First-principles data

DFT-r2SCAN run on orthorhombic TiCu2O5 [Imma, #74] finished: unit cell volume (Z = 4) = 385.9 Å³
DFT-r2SCAN run on LaCo2Ga2 [I4/mmm] finished: conventional cell volume (10 atoms) = 178.0 Å³
vdW-DF-cx run on HfPtS4 [P2/m] finished: unit cell volume = 119.6 Å³, number of atoms in the cell = 6
DFT-r2SCAN run on Hg3Tl4Pb3 [P63mc] finished: unit cell volume (Z = 2) = 596.0 Å³
r2SCAN+U run on Mo4Tc6O27 [P-3m1] finished: conventional cell volume = 699.3 Å³, number of atoms in the cell = 37, volume per atom = 18.90 Å³
vdW-DF-cx run on monoclinic Ru4SbTe7 [Pm, #6] finished: unit-cell volume (Z = 1) = 272.2 Å³
PET-OMat-S (machine-learned potential) run on Ba2SiS4 [Ama2] finished: cell volume (Z = 4) = 820.1 Å³, volume per atom = 29.29 Å³
SG4 run on orthorhombic AgCa2N [Cmcm, #63] finished: unit cell volume (16 atoms) = 316.3 Å³
DFT-PBEsol run on orthorhombic Ge5C [Imm2, #44] finished: unit cell volume (Z = 2) = 223.3 Å³
DFT-PBEsol run on hexagonal GaTiP [P-62m, #189] finished: unit cell volume = 134.7 Å³, number of atoms in the cell = 9, volume per atom = 14.96 Å³
revTPSS run on D023 HfAl3 [I4/mmm] finished: unit-cell volume = 268.5 Å³, number of formula units Z = 4
r2SCAN+D3(BJ) run on PF3 [Ama2] finished: unit-cell volume = 277.4 Å³, number of atoms in the cell = 16